crystal & symmetry & system & method & remark & result \\
\hline
C$_{10}$H$_6$I$_2$ & Cc, monoclinic & - & r2SCAN+rVV10 & - & distance to the convex hull 269 meV per atom; cohesive energy (E$_{coh}$) 5.06 eV/atom; density ρ 2.61 g/cm³; formation energy with SOC 0.164 eV/atom \\
Ca$_2$AgBi & P4/mmm, tetragonal & - & r2SCAN+rVV10 & - & imaginary part of the interband dielectric function at 0.5 eV 21; imaginary part of the interband dielectric function at 0.75 eV 19; imaginary part of the interband dielectric function at 1 eV 21; imaginary part of the interband dielectric function at 1.25 eV 33; imaginary part of the interband dielectric function at 1.5 eV 25; imaginary part of the interband dielectric function at 2 eV 11 \\
Cs$_2$CaF$_4$ & I4/mmm, tetragonal & - & r2SCAN & - & centre of the most intense infrared absorption band 392 cm^-1; intensity of the strongest infrared line 437 km/mol; sum of IR intensities 1457 km/mol; frequency of the highest polar LO mode 443 cm^-1 \\
YGeBi & Cmcm & - & PBEsol & - & minimum optical phonon frequency ω$_{min}$ at the Γ point (imaginary modes negative) 57.47 cm^-1 \\
Mg4HfIn7 & P-3m1 & - & r2SCAN & metallic, and in good metals electrons carry most of the heat & bulk modulus divided by modulus of rigidity 2.86; longitudinal wave velocity 3.52 km/s; S-wave velocity V$_S$ 1.72 km/s; Debye-averaged speed of sound 1.93 km/s; Debye temperature T$_D$ 201 K; theoretical minimum κ$_L$ 0.47 W/m-K \\
Heusler ScPt$_2$Sn & - & - & r2SCAN & - & unscreened plasma frequency 6.03 eV; r.m.s. Fermi speed 7.24 ×10⁵ m/s; product of resistivity and mean free path 10.1 ×10⁻¹⁶ Ω m² \\
TaNb4C4 & I4/m & - & r2SCAN & - & principal EFG component V$_{zz}$ at the Ta site 37.8 ×10²¹ V/m²; EFG asymmetry parameter η at the Ta site 0.00; magnitude of the Ta quadrupole coupling constant 2900 MHz; maximum tantalum nuclear quadrupole resonance (NQR) frequency 621 MHz; principal EFG component V$_{zz}$ at the Nb site -3.59 ×10²¹ V/m²; EFG asymmetry parameter η at the Nb site 0.64 \\
MgIn$_2$F$_8$ & C2/m, monoclinic & at 300 K & r2SCAN & - & v$_{median}$ of heat carriers along the axis of smallest κ 1.6 km/s; median phonon lifetime (heat-carrying modes, minimum-κ direction) 4.2 ps \\
Bi$_4$SnSe$_7$ & P$\bar{3}$m1, trigonal & - & r2SCAN+rVV10 and r2SCAN & - & Fröhlich coupling constant α for electrons 0.518; e⁻ polaron binding energy 9.3 meV; electron-polaron mass m$_{pol}$ 0.19 mₑ; hole Fröhlich coupling constant 0.688; stabilisation energy of the hole polaron 13 meV; polaron-renormalised hole mass 0.38 mₑ \\
MgZr$_4$Al$_3$C$_5$Bi$_2$ & P$\bar{6}$m2, hexagonal & (0001) surface plane & r2SCAN & - & surface energy γ 0.13 J m⁻² \\
M'-lutetium tantalate & - & O self-interstitial (O$_{i}$) & r2SCAN with HSE06 band edges & - & unpaired electron number in the q = +2 state 0.00; unpaired electron number in the q = +1 state 1; unpaired electron number in the q = 0 state 0.00; unpaired electron number in the q = -2 state 0.00 \\
Al2SnO4 & Ama2 & - & r2SCAN & - & mean Li half-cell voltage on discharge to 1.5 V 2.20 V; specific capacity Q for Li at potentials ≥ 1.5 V 226 mAh/g; ΔV/V$_0$ after Li uptake to a lower cutoff of 1.5 V 1 %; fraction of the capacity that full reduction of Sn could account for 100 % \\
SrAgF6 & R-3m & - & r2SCAN & - & principal EFG component V$_{zz}$ at the F site 21.5 ×10²¹ V/m²; EFG asymmetry parameter η at the F site 0.24 \\
Sr2AgSn & P4/mmm & - & r2SCAN & - & principal EFG component V$_{zz}$ at the Sr site -2.32 ×10²¹ V/m²; EFG asymmetry parameter η at the Sr site 0.00; magnitude of the Sr quadrupole coupling constant 17.1 MHz; maximum strontium nuclear quadrupole resonance (NQR) frequency 2.86 MHz; principal EFG component V$_{zz}$ at the Ag site 3.16 ×10²¹ V/m²; EFG asymmetry parameter η at the Ag site 0.00 \\
YBi2O4F & P4/mmm & holes & r2SCAN + SOC & - & Seebeck coefficient at 900 K and a carrier concentration of 1e+18 cm⁻³ 788 μV K⁻¹; Seebeck coefficient at 900 K and a carrier concentration of 1e+19 cm⁻³ 590 μV K⁻¹; Seebeck coefficient at 900 K and a carrier concentration of 1e+20 cm⁻³ 392 μV K⁻¹; Seebeck coefficient at 900 K and a carrier concentration of 1e+21 cm⁻³ 195 μV K⁻¹ \\
CuCdInSe$_3$ & I$\bar{4}$2d, tetragonal & - & r2SCAN+rVV10 & - & magnetization M 0.00 μ_B/atom \\
BaPr2MnS5 & I4/mcm & - & r2SCAN & without LO-TO splitting & highest phonon wavenumber at q = 0 (without LO–TO splitting) 384 cm^-1 \\
BaPt$_3$In$_4$ & P4/mmm, tetragonal & - & r2SCAN & - & In 5p orbital occupancy per atom 2.0; In 5p-band center vs. E$_F$ (occupied states) -3.48 eV \\
C$_{40}$H$_{24}$F$_4$N$_2$O$_8$Rh$_2$ & P$\bar{1}$, triclinic & - & r2SCAN+rVV10 & - & bulk modulus divided by modulus of rigidity 2.33; longitudinal wave velocity 3.12 km/s; S-wave velocity V$_S$ 1.63 km/s; Debye-averaged speed of sound 1.82 km/s; Debye temperature T$_D$ 239 K; theoretical minimum κ$_L$ 0.69 W/m-K \\
TiVF$_6$ & Fm$\bar{3}$m, cubic & - & HSE06 & - & highest V on-site moment magnitude within atom-centered spheres 2.15 Bohr magnetons; highest Ti on-site moment magnitude within atom-centered spheres 0.14 Bohr magnetons \\
FeVO$_4$·H$_2$O & P$\bar{1}$, triclinic & - & r2SCAN+U & - & specific heat capacity at constant volume c$_V$ (T = 298 K) 0.771 kJ/(kg K) \\
CaPt$_3$P & P4mm, tetragonal & - & HSE06 & - & C$_{33}$ 270.3 GPa; C$_{44}$ 60.28 GPa; ν$_{VRH}$ 0.323; longitudinal sound velocity v$_l$ (polycrystalline) 4.327 km/s; transverse elastic wave velocity in the polycrystal 2.215 km/s; θ$_D$ from the mean sound velocity 285.0 K \\
U$_3$Cu$_4$Ge$_4$ & Immm, orthorhombic & - & r2SCAN & - & Ge 4s orbital occupancy per atom 1.3; Ge 4s-band center vs. E$_F$ (occupied states) -8.88 eV; Ge 4p orbital occupancy per atom 3.0; Ge 4p-band center vs. E$_F$ (occupied states) -2.96 eV \\
LaCu$_2$F$_6$ & C2/m, monoclinic & - & HSE06 & - & highest Cu on-site moment magnitude within atom-centered spheres 0.44 Bohr magnetons \\